{"formula": "tetragonal chromium monoboride", "sg": "I41/amd", "xc": "r2SCAN", "(s11 + s12) at T = 0 K [1/TPa]": 1.80, "elastic compliance constant s13 at T = 0 K [1/TPa]": -0.33, "elastic compliance constant s33 at T = 0 K [1/TPa]": 1.76}